Calculated properties

According to r²SCAN, hexagonal LuPbH (lutetium lead hydride) (P-6m2, No. 187) has an average partial charge on lutetium by Bader partitioning of 1.62 e, an average partial charge on lead by Bader partitioning of -0.88 e and an average partial charge on hydrogen by Bader partitioning of -0.74 e.